At the DFT (r2SCAN) level, CuBaTe₂O₇ in Ama2 shows a mean linear thermal expansion (1000 K) of 11.6 ppm/K. According to r2SCAN+rVV10, ordered ZnTe₀.₅Se₀.₅ in P4̄m2 has a mean linear thermal expansion (100 K) of 4.5 ppm/K, a mean linear thermal expansion (200 K) of 7.3 ppm/K, a mean linear thermal expansion (300 K) of 8.1 ppm/K, a mean linear thermal expansion (400 K) of 8.3 ppm/K, a mean linear thermal expansion (500 K) of 8.4 ppm/K and a mean linear thermal expansion (700 K) of 8.6 ppm/K. At the DFT (r2SCAN) level, B2 IrY shows a mean linear thermal expansion (1000 K) of 7.9 ppm/K and a mean linear thermal expansion (1300 K) of 7.8 ppm/K. At the DFT (r2SCAN) level, TiGeSi in C2/c shows a mean linear thermal expansion (100 K) of 5.7 ppm/K, a mean linear thermal expansion (200 K) of 9.9 ppm/K, a mean linear thermal expansion (300 K) of 11.2 ppm/K, a mean linear thermal expansion (400 K) of 11.7 ppm/K, a mean linear thermal expansion (500 K) of 12.0 ppm/K and a mean linear thermal expansion (700 K) of 12.2 ppm/K. At the DFT (r2SCAN) level, VGe₂ in P6₂22 shows a mean linear thermal expansion (1000 K) of 12.8 ppm/K and a mean linear thermal expansion (1300 K) of 12.7 ppm/K. According to DFT (r2SCAN), calcium ferrite-type Al₂MgO₄ in Pnma has a mean linear thermal expansion (1300 K) of 11.8 ppm/K. At the DFT (r2SCAN) level, Al₂Nb₃N in P4₁32 shows a mean linear thermal expansion (100 K) of 3.0 ppm/K, a mean linear thermal expansion (200 K) of 5.6 ppm/K, a mean linear thermal expansion (300 K) of 6.7 ppm/K, a mean linear thermal expansion (400 K) of 7.2 ppm/K, a mean linear thermal expansion (500 K) of 7.5 ppm/K and a mean linear thermal expansion (700 K) of 7.7 ppm/K. According to DFT (r2SCAN), FeTb₂C₄ in Ibam has a mean linear thermal expansion (100 K) of 3.3 ppm/K, a mean linear thermal expansion (200 K) of 5.9 ppm/K, a mean linear thermal expansion (300 K) of 7.2 ppm/K, a mean linear thermal expansion (400 K) of 7.9 ppm/K, a mean linear thermal expansion (500 K) of 8.3 ppm/K and a mean linear thermal expansion (700 K) of 8.7 ppm/K. According to DFT (r2SCAN), Fe₁₃Ge₃ in Pm3̄m has a mean linear thermal expansion (100 K) of 7.5 ppm/K, a mean linear thermal expansion (200 K) of 11.5 ppm/K, a mean linear thermal expansion (300 K) of 12.6 ppm/K, a mean linear thermal expansion (400 K) of 13.0 ppm/K, a mean linear thermal expansion (500 K) of 13.1 ppm/K and a mean linear thermal expansion (700 K) of 13.2 ppm/K. At the DFT (r2SCAN) level, Zr₃Gd₄O₁₂ in P1̄ shows a mean linear thermal expansion (1000 K) of 8.2 ppm/K and a mean linear thermal expansion (1300 K) of 8.3 ppm/K. At the DFT (r2SCAN) level, Ge3SiO8 in P3221 shows a mean linear thermal expansion (1000 K) of 9.9 ppm/K and a mean linear thermal expansion (1300 K) of 10.0 ppm/K. According to DFT (r2SCAN), M-type GdTaO4 in C2/c has a mean linear thermal expansion (100 K) of 4.4 ppm/K, a mean linear thermal expansion (200 K) of 7.1 ppm/K, a mean linear thermal expansion (300 K) of 8.3 ppm/K, a mean linear thermal expansion (400 K) of 8.9 ppm/K, a mean linear thermal expansion (500 K) of 9.3 ppm/K and a mean linear thermal expansion (700 K) of 9.6 ppm/K. According to r2SCAN+rVV10, Zn4TeSe3 in R3m has a mean linear thermal expansion (100 K) of 3.9 ppm/K, a mean linear thermal expansion (200 K) of 6.8 ppm/K, a mean linear thermal expansion (300 K) of 7.6 ppm/K, a mean linear thermal expansion (400 K) of 7.9 ppm/K, a mean linear thermal expansion (500 K) of 8.0 ppm/K and a mean linear thermal expansion (700 K) of 8.1 ppm/K. At the DFT (r2SCAN) level, Hf₅Si₃ in P6₃/mcm shows a mean linear thermal expansion (100 K) of 4.6 ppm/K, a mean linear thermal expansion (200 K) of 6.6 ppm/K, a mean linear thermal expansion (300 K) of 7.2 ppm/K, a mean linear thermal expansion (400 K) of 7.5 ppm/K, a mean linear thermal expansion (500 K) of 7.6 ppm/K and a mean linear thermal expansion (700 K) of 7.8 ppm/K. At the r2SCAN+rVV10 level, Ba₃SiO in Pnma shows a mean linear thermal expansion (100 K) of 8.4 ppm/K, a mean linear thermal expansion (200 K) of 11.3 ppm/K, a mean linear thermal expansion (300 K) of 12.0 ppm/K, a mean linear thermal expansion (400 K) of 12.3 ppm/K, a mean linear thermal expansion (500 K) of 12.5 ppm/K and a mean linear thermal expansion (700 K) of 12.6 ppm/K.